Computed values

Crystal  Space group  System  Method  Remark  Result
Ca1 Sn5  Immm  -  r²SCAN  -  reflectivity at 450 nm 77 %; reflectivity at 550 nm 75 %; reflectivity at 633 nm 78 %; reflectivity at 650 nm 79 %
monoclinic Rb2KYF6  -  conduction-band electrons  r2SCAN+SOC  -  largest ratio of power factor to scattering time at room temperature 3.1 ×10¹⁰ W/(m K² s); largest ratio of power factor to scattering time at 600 K 8.6 ×10¹⁰ W/(m K² s); largest ratio of power factor to scattering time at 900 K 16 ×10¹⁰ W/(m K² s)
Li3 Nb1 O4  P2/c  missing lithium atom, 2f site at (0.5, 0.87, 0.25)  r2SCAN with HSE06 band edges  further charges may be stable  number of unpaired electrons (q = +1) 0.00; number of unpaired electrons (q = 0) 1; number of unpaired electrons (q = -1) 0.00
Ag1 O5 P1 Zr1  C2/c  -  r²SCAN  -  CBM effective mass 0.57 m_0
O10 Pu1 U4  R-3m  -  r2SCAN+U  -  spin polarization of the current 100 %
Cs1 Er1 Se2  R-3m  -  r2SCAN+rVV10 shifted to the HSE06 gap  -  long-wavelength refractive index 2.29; ion-clamped dielectric constant 5.23; n at 589 nm 2.43; static electronic birefringence 0.062; Δn(589 nm) 0.087; Abbe number 11
Ba2 La1 O6 Sb1  R-3  missing lanthanum atom  r2SCAN with HSE06 band edges  -  number of unpaired electrons (q = +3) 0.00; number of unpaired electrons (q = +2) 1; number of unpaired electrons (q = 0) 1; number of unpaired electrons (q = -1) 0.00; number of unpaired electrons (q = -3) 0.00
Na2MgHfTe4  P2/m  -  r2SCAN+rVV10  -  CBM effective mass 0.41 m_0
S1 Sc2 Te2  R-3m  (0001) biaxial strain, ε = +0.8%  r2SCAN+rVV10  -  E_strained − E_unstrained 0.976 meV per atom; mean in-plane stress σ∥ (positive = tensile) 0.838 GPa
Au3 Nb1 Se3 Te1  R3m  -  DD-RSH-CAM  -  theoretical band gap 1.6 eV
Ag4 In1 Zn1  C2/m  -  r²SCAN  -  Bader partial charge averaged over Ag sites -0.14 e; Bader partial charge averaged over Zn sites 0.20 e; Bader partial charge averaged over In sites 0.37 e
Al5 Lu3 O12  Ia-3d  gap: G0W0, wavelength: 193, thickness: 500  r²SCAN  -  theoretical Kane energy at the minimum direct band gap 0.00 eV
amorphous Sn20.1Ga8.3In7.6O64  -  -  r2SCAN+rVV10  a learned potential made the glass; this method failed its lab check; its conductivities tend to be low  κAF(300 K) 0.780 W/(m·K); thermal diffusivity at room temperature 0.320 mm²/s
FeCuO3  R-3  -  r²SCAN  doubtful: the gap is so narrow that the bands may be crossed or inverted  theoretical lowest direct band-gap energy E_dir 0.018 eV
a-SiO2/mostly crystalline HfO2 interface with a 75/25 Mo/Pa mixed-oxide layer  -  -  r²SCAN  a learned potential made the glass  change in thickness on adding the layer 4.216 Å
Au7 Ca2 Sn1  P-4m2  -  r²SCAN  -  mean Bader basin volume V_Bader of Ca 14.2 Å³; mean Bader basin volume V_Bader of Au 24.2 Å³; mean Bader basin volume V_Bader of Sn 20.0 Å³
ordered AgGaTe0.5S1.5  C2  -  HSE  -  average nearest-neighbor distance around S (CN = 4) 2.452 Å; average nearest-neighbor distance around Te (CN = 4) 2.686 Å
La3CoZn2  Pnma  -  r²SCAN  -  net magnetic moment μ 0.0 μB/atom
ordered In0.875Al0.125As  F-43m  holes  r2SCAN+SOC  The undoped crystal's own electrons and holes change the coefficient by 10 μV/K or more up to 10¹⁸ per cm³ at 600 K and up to 10¹⁹ at 900 K, and the second set's often at heavier doping and lower temperature too. Those values, of which some even have their sign reversed, hang on the gap, and on giving electrons and holes the same relaxation time. r2SCAN usually makes a gap too narrow. HSE06 gives these bands a gap of 0.63 eV  peak thermoelectric power factor per relaxation time at room temperature for a thermopower magnitude of 100 μV/K or more 6.5 ×10¹⁰ W/(m K² s); peak thermoelectric power factor per relaxation time at 600 K for a thermopower magnitude of 100 μV/K or more 27 ×10¹⁰ W/(m K² s)
F2 Nb1 S2  P-1  calculated at 600 K  r2SCAN+rVV10  -  100 × F_cubic/F_harmonic at classical thermal displacements 22; percent 4-phonon contribution to τ⁻¹ of heat-carrying phonons 10; percent of lattice heat conduction due to interband phonon tunneling 4
Ag1 S4 Sc1 Sn1  Imma  calculated at 300 K  r²SCAN  -  cutoff frequency for 50% of the phonon heat transport in 100 nm grains 45 1/cm; cutoff frequency for 90% of the phonon heat transport in 100 nm grains 206 1/cm
SrZnS2O8  P-3  -  HSE  -  formation energy from the elements -2.0 eV/atom
C3 S3 Ti4 Zr2  C2/c  -  r²SCAN  -  Zr 4d projected DOS at the Fermi level (states/eV per Zr atom) 0.29; Ti 3d projected DOS at the Fermi level (states/eV per Ti atom) 0.48; C 2p projected DOS at the Fermi level (states/eV per C atom) 0.025; S 3p projected DOS at the Fermi level (states/eV per S atom) 0.028
CaNbO4  P-1  -  r²SCAN  -  vibrational free energy at 50 K 69 meV per atom; vibrational free energy at 100 K 68 meV per atom; vibrational free energy at 200 K 59 meV per atom; vibrational free energy at 298 K 43 meV per atom; vibrational free energy at 600 K -42 meV per atom; vibrational free energy at 1000 K -209 meV per atom
PdCuBiSeS  Cmc21  -  SevenNet-0 (machine-learned potential)  -  cell volume per atom 21 Å3/atom
Hf1 Rb2 Se6 Y2  C2/m  -  r2SCAN+rVV10  -  CBM effective mass 0.66 m_0
Ag3SbTe4  Pmn21  -  r2SCAN+rVV10  -  number of electrons in occupied 4d states per Ag atom 9.9; centroid of the occupied Ag 4d PDOS (EF = 0) -4.26 eV; number of electrons in occupied 5s states per Sb atom 1.6; centroid of the occupied Sb 5s PDOS (EF = 0) -10.70 eV; number of electrons in occupied 5p states per Sb atom 2.9; number of electrons in occupied 5s states per Te atom 1.8
Ag1 Mg1 O8 S2  P21/c  -  r²SCAN  -  mean Ag spin moment together with the spin it induces in its surroundings 1 μB
Bi7 O18 Ru3  Cm  -  r²SCAN  -  me* (DOS) 2.3 m_0; Nc at room temperature 9e+19 cm^-3; ΔE to next CB (same spin) 0.20 eV; valence-band hole effective mass 1.1 m_0; mh* (DOS) 1.3 m_0; effective density of states in the valence band at room temperature 3.7e+19 cm^-3
In2V0.375Ti0.625O5  Pna21  random mixed crystal  r2SCAN+U  -  mixing energy 0.1 meV per atom; regular-solution interaction parameter 0.003 eV per shared site; spin magnetisation per atom 0.05 μB/atom; theoretical density 6.29 g/cm^3; V/V_Vegard − 1 0.0 %
ordered Si0.1Ge0.9  I-4m2  -  GGA-PBEsol  -  formation energy from the elements 0.0 eV/atom
ordered Hg0.5Cd0.25Zn0.25S  I-42m  -  r²SCAN  signs depend on the cell's orientation  piezo coefficient d14 -20.6 pC/N; piezo coefficient d36 -12.9 pC/N